Computed values

When the ScSe/InAs(100) contact is calculated with r2SCAN with HSE06 band edges (remark: this method failed its lab check), the Schottky barrier Φ<sub>n</sub> is -0.32 eV and the Schottky barrier Φ<sub>p</sub> is 0.57 eV.